First-principles data

compound, symmetry, method, result
C₁₅H₂₀N₂O, "Cc, no. 9", r2SCAN+rVV10, C 2p orbital occupancy per atom 2.9; normalized first moment of the occupied C 2p projected density of states about the VBM -4.70 eV; H 1s orbital occupancy per atom 0.7; normalized first moment of the occupied H 1s projected density of states about the VBM -5.28 eV; O 2p orbital occupancy per atom 4.7; normalized first moment of the occupied O 2p projected density of states about the VBM -4.98 eV
AgSn4(PO4)6, P-1, r²SCAN, P 3p orbital occupancy per atom 1.0; normalized first moment of the occupied P 3p projected density of states about the VBM -5.03 eV; O 2p orbital occupancy per atom 5.0; normalized first moment of the occupied O 2p projected density of states about the VBM -2.74 eV
Ti₄Au₂Ga₅, "P2/m, no. 10", r²SCAN, Ga 4p orbital occupancy per atom 2.3; centroid of the occupied Ga 4p PDOS (EF = 0) -3.45 eV
CsAg2VO4, I-42m, r²SCAN, O 2p orbital occupancy per atom 4.9; normalized first moment of the occupied O 2p projected density of states about the VBM -3.02 eV
Zr3CuS, Cmcm, r²SCAN, Zr 4d orbital occupancy per atom 3.2; centroid of the occupied Zr 4d PDOS (EF = 0) -2.07 eV; Cu 3d orbital occupancy per atom 9.6; centroid of the occupied Cu 3d PDOS (EF = 0) -3.49 eV; S 3p orbital occupancy per atom 4.4; centroid of the occupied S 3p PDOS (EF = 0) -6.02 eV
ScHfRhIr, "F4̄3m, no. 216", r²SCAN, Sc 3d orbital occupancy per atom 1.8; centroid of the occupied Sc 3d PDOS (EF = 0) -3.20 eV; Hf 5d orbital occupancy per atom 2.9; centroid of the occupied Hf 5d PDOS (EF = 0) -3.46 eV; Rh 4d orbital occupancy per atom 8.4; centroid of the occupied Rh 4d PDOS (EF = 0) -3.17 eV
TlTbTe2, R-3m, r2SCAN+rVV10, Te 5p orbital occupancy per atom 4.5; normalized first moment of the occupied Te 5p projected density of states about the VBM -2.77 eV
TbCuIn, "P6̄2m, no. 189", r²SCAN, Tb 5d orbital occupancy per atom 2.2; centroid of the occupied Tb 5d PDOS (EF = 0) -2.13 eV; Cu 3d orbital occupancy per atom 9.7; centroid of the occupied Cu 3d PDOS (EF = 0) -3.31 eV; In 5s orbital occupancy per atom 1.2; centroid of the occupied In 5s PDOS (EF = 0) -5.89 eV
GeI₂O₆F₂, "P2₁, no. 4", r2SCAN+rVV10, O 2p orbital occupancy per atom 4.9; normalized first moment of the occupied O 2p projected density of states about the VBM -2.13 eV; F 2p orbital occupancy per atom 5.6; normalized first moment of the occupied F 2p projected density of states about the VBM -3.08 eV
Ti2Au6Al, P42/mnm, r²SCAN, Ti 3d orbital occupancy per atom 2.9; centroid of the occupied Ti 3d PDOS (EF = 0) -2.29 eV; Au 5d orbital occupancy per atom 9.6; centroid of the occupied Au 5d PDOS (EF = 0) -5.29 eV; Al 3p orbital occupancy per atom 2.7; centroid of the occupied Al 3p PDOS (EF = 0) -4.56 eV
VW₇, "P4/mmm, no. 123", r²SCAN, V 3d orbital occupancy per atom 3.9; centroid of the occupied V 3d PDOS (EF = 0) -1.97 eV; W 5d orbital occupancy per atom 4.9; centroid of the occupied W 5d PDOS (EF = 0) -3.00 eV
TiV₅(PO₄)₆, "P1, no. 1", r2SCAN+U, Ti 3d orbital occupancy per atom 1.9; normalized first moment of the occupied Ti 3d projected density of states about the VBM -5.98 eV; V 3d orbital occupancy per atom 3.1; normalized first moment of the occupied V 3d projected density of states about the VBM -2.29 eV; P 3p orbital occupancy per atom 1.0; normalized first moment of the occupied P 3p projected density of states about the VBM -7.20 eV
AgInGa, "F4̄3m, no. 216", r²SCAN, Ga 4s orbital occupancy per atom 1.4; centroid of the occupied Ga 4s PDOS (EF = 0) -5.80 eV; Ga 4p orbital occupancy per atom 2.1; centroid of the occupied Ga 4p PDOS (EF = 0) -3.13 eV
Sc2Bi, P4/nmm, r²SCAN, Sc 3d orbital occupancy per atom 1.9; centroid of the occupied Sc 3d PDOS (EF = 0) -1.47 eV; Bi 6s orbital occupancy per atom 1.6; centroid of the occupied Bi 6s PDOS (EF = 0) -11.68 eV; Bi 6p orbital occupancy per atom 4.0; centroid of the occupied Bi 6p PDOS (EF = 0) -3.32 eV
C4H7I2NS2, Cc, r2SCAN+rVV10, S 3p orbital occupancy per atom 4.0; normalized first moment of the occupied S 3p projected density of states about the VBM -2.72 eV; I 5p orbital occupancy per atom 5.1; normalized first moment of the occupied I 5p projected density of states about the VBM -1.18 eV
TiRu₄Sn₃, "I4/mmm, no. 139", r²SCAN, Ti 3d orbital occupancy per atom 2.7; centroid of the occupied Ti 3d PDOS (EF = 0) -2.93 eV; Ru 4d orbital occupancy per atom 7.6; centroid of the occupied Ru 4d PDOS (EF = 0) -2.95 eV; Sn 5s orbital occupancy per atom 1.2; centroid of the occupied Sn 5s PDOS (EF = 0) -9.28 eV
Ba3Cu2, P-3m1, r²SCAN, Ba 5p orbital occupancy per atom 6.0; centroid of the occupied Ba 5p PDOS (EF = 0) -14.44 eV; Cu 3d orbital occupancy per atom 9.9; centroid of the occupied Cu 3d PDOS (EF = 0) -2.80 eV
Sr₂CuAl₇, "P4̄m2, no. 115", r²SCAN, Cu 3d orbital occupancy per atom 9.7; centroid of the occupied Cu 3d PDOS (EF = 0) -3.04 eV; Al 3p orbital occupancy per atom 2.5; centroid of the occupied Al 3p PDOS (EF = 0) -2.81 eV
PbIn2PaCl8, P2/m, r2SCAN+rVV10, Pa 6d orbital occupancy per atom 2.1; Pa 5f orbital occupancy per atom 1.8; normalized first moment of the occupied Pa 5f projected density of states about the VBM -1.51 eV; Cl 3p orbital occupancy per atom 5.4; normalized first moment of the occupied Cl 3p projected density of states about the VBM -4.01 eV
Ni₂TiGe, "P6₃/mmc, no. 194", r²SCAN, Ni 3d orbital occupancy per atom 8.8; centroid of the occupied Ni 3d PDOS (EF = 0) -2.57 eV; Ti 3d orbital occupancy per atom 2.9; centroid of the occupied Ti 3d PDOS (EF = 0) -2.33 eV; Ge 4s orbital occupancy per atom 1.4; centroid of the occupied Ge 4s PDOS (EF = 0) -9.97 eV
RbTlHg₂Br₈, "P1̄, no. 2", r2SCAN+rVV10, Rb 4p orbital occupancy per atom 6.0; normalized first moment of the occupied Rb 4p projected density of states about the VBM -9.31 eV; Tl 6s orbital occupancy per atom 1.2; normalized first moment of the occupied Tl 6s projected density of states about the VBM -5.71 eV; Tl 6p orbital occupancy per atom 1.4; Hg 5d orbital occupancy per atom 10
SrCa₂BN₃, "P4/mmm, no. 123", r²SCAN, B 2p orbital occupancy per atom 1.6; normalized first moment of the occupied B 2p projected density of states about the VBM -5.22 eV; N 2p orbital occupancy per atom 4.6; normalized first moment of the occupied N 2p projected density of states about the VBM -3.20 eV
CaGaTeO6, P-31c, r²SCAN, Te 5p orbital occupancy per atom 1.2; centroid of the occupied Te 5p PDOS (EF = 0) -4.85 eV; O 2p orbital occupancy per atom 5.0; centroid of the occupied O 2p PDOS (EF = 0) -2.11 eV
Tl₈SnO₆, "R3̄, no. 148", r2SCAN+rVV10, Tl 6s orbital occupancy per atom 1.6; normalized first moment of the occupied Tl 6s projected density of states about the VBM -4.06 eV; Tl 6p orbital occupancy per atom 0.9; normalized first moment of the occupied Tl 6p projected density of states about the VBM -3.19 eV; Sn 5s orbital occupancy per atom 0.7; normalized first moment of the occupied Sn 5s projected density of states about the VBM -6.25 eV
LiV₅Cl₁₂, "C2/m, no. 12", r2SCAN+U+rVV10, V 3d orbital occupancy per atom 3.6; centroid of the occupied V 3d PDOS (EF = 0) -1.42 eV; Cl 3p orbital occupancy per atom 5.5; centroid of the occupied Cl 3p PDOS (EF = 0) -3.91 eV
Y₂PtGe₂, "C2/m, no. 12", r²SCAN, Ge 4p orbital occupancy per atom 3.0; centroid of the occupied Ge 4p PDOS (EF = 0) -3.21 eV
TlBeB₃O₆, "Pna2₁, no. 33", r²SCAN, O 2p orbital occupancy per atom 4.9; normalized first moment of the occupied O 2p projected density of states about the VBM -3.55 eV
La₅Te₆, "C2/m, no. 12", r2SCAN+rVV10, La 5d orbital occupancy per atom 2.1; La 4f orbital occupancy per atom 0.2; centroid of the occupied La 4f PDOS (EF = 0) -2.39 eV; Te 5s orbital occupancy per atom 1.6; centroid of the occupied Te 5s PDOS (EF = 0) -11.78 eV; Te 5p orbital occupancy per atom 4.4
Ba₄Co₃NbO₁₂, "P1, no. 1", r2SCAN+U, Ba 5p orbital occupancy per atom 5.9; normalized first moment of the occupied Ba 5p projected density of states about the VBM -10.60 eV; Co 3d orbital occupancy per atom 7.0; normalized first moment of the occupied Co 3d projected density of states about the VBM -3.08 eV; Nb 4d orbital occupancy per atom 2.7; normalized first moment of the occupied Nb 4d projected density of states about the VBM -3.81 eV
C₁₆H₁₃N₃O₆S, "P1̄, no. 2", r2SCAN+rVV10, N 2p orbital occupancy per atom 3.0; normalized first moment of the occupied N 2p projected density of states about the VBM -5.75 eV; S 3p orbital occupancy per atom 1.4; normalized first moment of the occupied S 3p projected density of states about the VBM -6.81 eV
Ba2PdZn6, P-3m1, r²SCAN, Ba 5p orbital occupancy per atom 6.0; centroid of the occupied Ba 5p PDOS (EF = 0) -13.81 eV; Pd 4d orbital occupancy per atom 9.6; centroid of the occupied Pd 4d PDOS (EF = 0) -3.06 eV; Zn 3d orbital occupancy per atom 10; centroid of the occupied Zn 3d PDOS (EF = 0) -7.39 eV
Fe₃Si, "Fm3̄m, no. 225", r²SCAN, Fe 3d orbital occupancy per atom 6.9; centroid of the occupied Fe 3d PDOS (EF = 0) -2.49 eV; Si 3p orbital occupancy per atom 3.2; centroid of the occupied Si 3p PDOS (EF = 0) -4.74 eV